According to HSE06 hybrid DFT, Fe3Al5O12 (C2/m, monoclinic) has a sizes of the largest moments within atomic spheres (Fe) of 3.81 μB and a sizes of the largest moments within atomic spheres (O) of 0.24 μB. At the HSE06 hybrid DFT level, Li3In3RhO8 (R-3m) shows a sizes of the largest moments within atomic spheres (Rh) of 0.64 μB. According to HSE06 hybrid DFT, Rb4Ag3F10 (I4/mmm, tetragonal) has a sizes of the largest moments within atomic spheres (Ag) of 0.61 μB and a sizes of the largest moments within atomic spheres (F) of 0.12 μB. At the HSE06 hybrid DFT level, Ac2NiMnO6 (C2/m, monoclinic) shows a sizes of the largest moments within atomic spheres (Mn) of 2.74 μB and a sizes of the largest moments within atomic spheres (Ni) of 1.66 μB.